{"formula": "La4B4Br5(10-1) surface", "sg": "C2/m", "case": "Br termination above LaBr2", "xc": "r2SCAN+rVV10", "work function [eV]": 3.20}
{"formula": "hcp Tl(0001) surface", "case": "Tl termination above Tl", "xc": "r2SCAN", "work function [eV]": 3.64, "measured": "Tl (hcp, P63/mmc): work function = 3.7 eV"}
{"formula": "La3AgSn3(021) surface", "sg": "Cmcm", "xc": "r2SCAN", "work function [eV]": 2.61}
{"formula": "InTaSe2", "sg": "P-6m2", "case": "(0001) surface, ending in Se over Ta", "xc": "r2SCAN", "work function [eV]": 5.50}
{"formula": "LaVOSe2(100) surface", "sg": "C2/m", "case": "Se termination above Se and 2 V", "xc": "r2SCAN", "work function [eV]": 5.33}
{"formula": "Fe2NiPt", "sg": "P4/mmm", "case": "(100) surface", "xc": "r2SCAN", "work function [eV]": 4.41}
{"formula": "Sc4Zr2Si3B3Se3(10-10) surface", "sg": "P-62m", "xc": "r2SCAN", "work function [eV]": 3.83}
{"formula": "MnSnSb2O8(001) surface", "sg": "Cmmm", "case": "half a layer of SbO2 termination above MnO2", "xc": "r2SCAN", "work function [eV]": 5.49}
{"formula": "C1b MnPtSn(111) surface", "case": "Sn termination above Pt", "xc": "r2SCAN", "work function [eV]": 4.49}
{"formula": "Ca2BiPtO6(010) surface", "sg": "P2_1/c", "case": "O termination above O and CaO", "xc": "r2SCAN", "work function [eV]": 5.39}
{"formula": "Na4AgAu", "sg": "P4/mcc", "case": "(110) surface", "xc": "r2SCAN", "work function [eV]": 2.48}
{"formula": "YHf3N4(10-16) surface", "sg": "P6_3/mmc", "xc": "r2SCAN", "work function [eV]": 3.13}
{"formula": "TaW7(110) surface", "sg": "Im-3m", "case": "TaW3 termination above 4 W", "xc": "r2SCAN", "work function [eV]": 4.81}
{"formula": "ScRhGe", "sg": "P-62m", "case": "(10-10) surface, ending in Sc over Ge", "xc": "r2SCAN", "work function [eV]": 3.78}
{"formula": "Ni2CuSb", "case": "(110) slab, around 10 Å in thickness", "xc": "HSE06", "work function [eV]": 4.70}
{"formula": "TiNbSi4(110) surface", "sg": "F222", "case": "d_slab = 4.1 Å", "xc": "r2SCAN", "work function [eV]": 4.10}